Calculated properties

formula	space group	method	result
spinel ZnSc₂Se₄	-	r²SCAN	volume of the unit cell 1331 Å³; number of formula units Z 8
La₂Ge₂Te	R-3m, #166	r2SCAN+SOC	cell volume V (hexagonal axes) 424.7 Å³; number of formula units Z 3
CrGa	R-3m, #166	GGA-PBEsol	volume of the conventional unit cell (hexagonal axes, 78 atoms) 1046 Å³
1T-TaS2	P-3m1	rVV10	volume of the conventional unit cell (Z = 1) 59.96 Å³